{"compound": "monoclinic Lu4S5O3", "space_group": "Cm", "method": "MACE-MPA-0+D3(BJ) (machine-learned potential)", "cell volume [Å³]": 442.9, "number of formula units Z": 2}
{"compound": "hexagonal Mg2SeS", "space_group": "P-6m2", "method": "DFT (r2SCAN)", "cell volume [Å³]": 76.04, "number of formula units Z": 1}
{"compound": "Bi2Sn3Sb6", "space_group": "R3m", "method": "DFT (r2SCAN)", "volume of the conventional unit cell (hexagonal axes) [Å³]": 1023, "number of atoms in the cell": 33, "volume per atom [Å³]": 31.00}
{"compound": "Ge2H6Zn", "space_group": "P21/c", "method": "r2SCAN+D3(BJ)", "conventional cell volume (Z = 2) [Å³]": 238.3}
{"compound": "trigonal TiSi2Se6", "space_group": "P-31m", "method": "DFT (r2SCAN)", "conventional cell volume (Z = 1) [Å³]": 186.0}
{"compound": "K2LaV2O7", "space_group": "P21/m", "method": "PBE+U", "unit cell volume [Å³]": 324.7, "number of atoms in the cell": 24}
{"compound": "tetragonal AlHfY", "space_group": "P4/nmm", "method": "OFR2", "unit-cell volume [Å³]": 143.8, "number of formula units Z": 2, "volume per atom [Å³]": 23.96}
{"compound": "orthorhombic AuZnCsS2", "space_group": "Cmme", "method": "r2SCAN+rVV10", "volume of the unit cell [Å³]": 512.2, "number of atoms in the cell": 20}
{"compound": "monoclinic AuCl3 (gold(III) chloride)", "space_group": "P2_1/c", "method": "rev-vdW-DF2", "unit-cell volume [Å³]": 421.5, "number of atoms in the cell": 16}
{"compound": "alpha-cristobalite silica", "space_group": "P4_12_12", "method": "DFT (PBEsol)", "volume of the conventional unit cell [Å³]": 179.1, "number of formula units Z": 4}
{"compound": "hexagonal Co3V", "space_group": "P6_3/mmc", "method": "MEAM (force field)", "cell volume (24 atoms) [Å³]": 268.5, "volume per atom [Å³]": 11.19}
{"compound": "tetragonal Hg2Mg2Ca", "space_group": "I4/mmm", "method": "hybrid DFT (HSE06)", "conventional cell volume (Z = 2) [Å³]": 253.2}
{"compound": "tetragonal Zr3HfO8", "space_group": "I-42m", "method": "DFT (PBE)", "unit cell volume [Å³]": 275.8, "number of formula units Z": 2}
{"compound": "CaCoCrVSe6", "space_group": "C2", "method": "DFT (r2SCAN)", "volume of the conventional unit cell (20 atoms) [Å³]": 457.8}
{"compound": "monoclinic Sr3P2H4", "space_group": "P2_1/m", "method": "DFT (r2SCAN)", "cell volume (Z = 2) [Å³]": 358.0}
{"compound": "tetragonal Al4PbBaS8", "space_group": "P422", "method": "DFT (PBEsol)", "volume of the conventional unit cell (Z = 1) [Å³]": 330.8}
{"compound": "orthorhombic NaYSiO4 (sodium yttrium orthosilicate)", "space_group": "Pnma", "method": "hybrid DFT (HSE06)", "unit cell volume (Z = 4) [Å³]": 367.4}
{"compound": "SnCS4", "space_group": "C2/m", "method": "DFT (PBEsol)", "unit cell volume [Å³]": 559.5, "number of formula units Z": 4}
{"compound": "cubic Al8Pt3Hg", "space_group": "Pm-3m", "method": "hybrid DFT (HSE06)", "volume of the unit cell (12 atoms) [Å³]": 215.6}
{"compound": "GaSCl", "space_group": "R3m", "method": "rev-vdW-DF2", "cell volume (hexagonal axes) [Å³]": 210.6, "number of atoms in the cell": 9, "volume per atom [Å³]": 23.39}
{"compound": "Th3P4-type U3As4", "method": "DFT (r2SCAN)", "cell volume V [Å³]": 637.8, "number of atoms in the cell": 28, "volume per atom [Å³]": 22.78}
{"compound": "BeLa2Sb2Te", "space_group": "P-6m2", "method": "PET-OMAD-S (machine-learned potential)", "cell volume (Z = 1) [Å³]": 224.2}
{"compound": "Fe2Co2Si", "space_group": "R-3m", "method": "PET-OMat-S (machine-learned potential)", "cell volume V (hexagonal axes, Z = 3) [Å³]": 166.5}
{"compound": "orthorhombic SnHfO4", "space_group": "Pmmm", "method": "DFT (LDA)", "unit cell volume (Z = 2) [Å³]": 145.8, "volume per atom [Å³]": 12.15}
{"compound": "monoclinic MnBe2O3", "space_group": "Cc", "method": "r2SCAN+U+rVV10", "cell volume V [Å³]": 207.1, "number of atoms in the cell": 24}
{"compound": "rhombohedral Nb2CS2", "space_group": "R-3m", "method": "rev-vdW-DF2", "conventional cell volume (hexagonal axes, 15 atoms) [Å³]": 236.6}
{"compound": "trigonal MoV4TiO9", "space_group": "P3", "method": "hybrid DFT (HSE06)", "volume of the unit cell (30 atoms) [Å³]": 310.5, "volume per atom [Å³]": 10.35}
{"compound": "monoclinic C7H5N (benzonitrile)", "space_group": "Pc", "method": "PET-MAD-S 1.6+D3(BJ) (machine-learned potential)", "volume of the unit cell [Å³]": 272.7, "number of atoms in the cell": 26}
{"compound": "tetragonal BaSb2O6 (barium antimonate)", "space_group": "P4/mmm", "method": "vdW-DF-C09", "cell volume V (9 atoms) [Å³]": 134.8}
{"compound": "Hf3ZrMo2Si4", "space_group": "Amm2", "method": "PET-MAD-S 1.6 (machine-learned potential)", "unit cell volume (20 atoms) [Å³]": 333.0}
{"compound": "orthorhombic Cu3Cs2S4", "space_group": "Fmmm", "method": "DFT (r2SCAN)", "unit cell volume (36 atoms) [Å³]": 944.3}
{"compound": "B1 yttrium nitride", "method": "MACE-MPA-0 (machine-learned potential)", "unit-cell volume [Å³]": 118.8, "number of atoms in the cell": 8}